{"formula": "wulfenite (PbMoO4)", "sg": "I41/a", "xc": "r2SCAN", "average self-force constant of Pb [N/m]": 70, "average self-force constant of Mo [N/m]": 897, "average self-force constant of O [N/m]": 223}
{"formula": "orthorhombic Nb5B6", "sg": "Cmmm, No. 65", "xc": "r2SCAN", "average self-force constant of Nb [N/m]": 318, "average self-force constant of B [N/m]": 215}
{"formula": "monoclinic HgBeTe2", "sg": "Cm, No. 8", "xc": "r2SCAN+rVV10", "average self-force constant of Hg [N/m]": 72, "average self-force constant of Be [N/m]": 88, "average self-force constant of Te [N/m]": 121}
{"formula": "monoclinic LaAgSnSe3", "sg": "P21/m, No. 11", "xc": "r2SCAN+rVV10", "average self-force constant of Ag [N/m]": 54, "average self-force constant of La [N/m]": 97, "average self-force constant of Sn [N/m]": 55, "average self-force constant of Se [N/m]": 74}
{"formula": "rhombohedral LaAl(BO3)2", "sg": "R-3, No. 148", "xc": "r2SCAN", "average self-force constant of La [N/m]": 155, "average self-force constant of Al [N/m]": 299, "average self-force constant of B [N/m]": 639, "average self-force constant of O [N/m]": 344}
{"formula": "monoclinic Sr2FeF6", "sg": "P21/c, No. 14", "xc": "r2SCAN+U", "average self-force constant of Sr [N/m]": 121, "average self-force constant of Fe [N/m]": 232, "average self-force constant of F [N/m]": 84}
{"formula": "sternbergite (AgFe2S3)", "sg": "Cmce", "xc": "r2SCAN", "average self-force constant of Ag [N/m]": 47, "average self-force constant of Fe [N/m]": 170, "average self-force constant of S [N/m]": 139}
{"formula": "orthorhombic Sr2La2O5", "sg": "Cmce, No. 64", "xc": "r2SCAN", "average self-force constant of Sr [N/m]": 115, "average self-force constant of La [N/m]": 205, "average self-force constant of O [N/m]": 103}
{"formula": "Th3P4-type La3Se4", "xc": "r2SCAN+rVV10", "average self-force constant of La [N/m]": 79, "average self-force constant of Se [N/m]": 83}
{"formula": "Y3BiS6", "sg": "R-3", "xc": "r2SCAN+rVV10", "average self-force constant of Y [N/m]": 129, "average self-force constant of Bi [N/m]": 128, "average self-force constant of S [N/m]": 103}
{"formula": "tetragonal ordered MgTe0.2Se0.8", "sg": "I-4m2, No. 119", "xc": "r2SCAN+rVV10", "average self-force constant of Mg [N/m]": 95, "average self-force constant of Te [N/m]": 107, "average self-force constant of Se [N/m]": 109}
{"formula": "Sr3CoON2", "sg": "P4/mmm", "xc": "r2SCAN", "average self-force constant of Sr [N/m]": 107, "average self-force constant of Co [N/m]": 251, "average self-force constant of O [N/m]": 76, "average self-force constant of N [N/m]": 173}
{"formula": "orthorhombic Zr2Te", "sg": "Pnma, No. 62", "xc": "r2SCAN", "average self-force constant of Zr [N/m]": 132, "average self-force constant of Te [N/m]": 168}
{"formula": "wurtzite beryllium telluride", "xc": "r2SCAN", "average self-force constant of Be [N/m]": 105, "average self-force constant of Te [N/m]": 144}
{"formula": "trigonal SrPtSbO6", "sg": "P312, No. 149", "xc": "r2SCAN", "average self-force constant of Sr [N/m]": 86, "average self-force constant of Pt [N/m]": 688, "average self-force constant of Sb [N/m]": 441, "average self-force constant of O [N/m]": 208}
{"formula": "cadmium metagermanate perovskite", "sg": "Pnma, No. 62", "xc": "r2SCAN", "average self-force constant of Cd [N/m]": 163, "average self-force constant of Ge [N/m]": 346, "average self-force constant of O [N/m]": 209}
{"formula": "Mg3ZnO4", "sg": "Cm", "xc": "r2SCAN", "average self-force constant of Mg [N/m]": 220, "average self-force constant of Zn [N/m]": 175, "average self-force constant of O [N/m]": 211}
{"formula": "trigonal Bi2In4S9", "sg": "P-3c1, No. 165", "xc": "r2SCAN", "average self-force constant of Bi [N/m]": 102, "average self-force constant of In [N/m]": 102, "average self-force constant of S [N/m]": 97}
{"formula": "tetragonal SrRuO4", "sg": "I41/a, No. 88", "xc": "r2SCAN", "average self-force constant of Sr [N/m]": 102, "average self-force constant of Ru [N/m]": 657, "average self-force constant of O [N/m]": 214}
{"formula": "tetragonal AgCd2GaTe4", "sg": "I-42m, No. 121", "xc": "r2SCAN+rVV10", "average self-force constant of Ag [N/m]": 49, "average self-force constant of Cd [N/m]": 78, "average self-force constant of Ga [N/m]": 123, "average self-force constant of Te [N/m]": 113}
{"formula": "rhombohedral Ba3La4O9", "sg": "R3, No. 146", "xc": "r2SCAN", "average self-force constant of Ba [N/m]": 87, "average self-force constant of La [N/m]": 198, "average self-force constant of O [N/m]": 94}
{"formula": "ThOs4As12", "sg": "Im-3", "xc": "r2SCAN", "average self-force constant of Th [N/m]": 60, "average self-force constant of Os [N/m]": 325, "average self-force constant of As [N/m]": 200}
{"formula": "Mg3MoN4", "sg": "Pmn21", "xc": "r2SCAN", "average self-force constant of Mg [N/m]": 163, "average self-force constant of Mo [N/m]": 739, "average self-force constant of N [N/m]": 276}
{"formula": "trigonal Ca2Ga2Se2S3", "sg": "P-3m1, No. 164", "xc": "r2SCAN+rVV10", "average self-force constant of Ca [N/m]": 109, "average self-force constant of Ga [N/m]": 157, "average self-force constant of Se [N/m]": 113, "average self-force constant of S [N/m]": 124}